Simulation summary

TiRuSi (space group Pnma) by BEEF-vdW => conventional cell volume (Z = 4) 175.0 Å³, volume per atom 14.58 Å³
Cd4 Mg1 Se3 Te5 Zn3 (space group Pm, #6) by PBEsol => cell volume V 468.2 Å³, number of atoms in the cell 16, volume per atom 29.27 Å³
N2 Na1 O6 Rb1 (space group C2, #5) by r2SCAN => unit cell volume 304.4 Å³, number of formula units Z 2, volume per atom 15.22 Å³
Pd4CdGa (space group P1) by r2SCAN+D3(BJ) => volume of the unit cell 91.84 Å³, number of atoms in the cell 6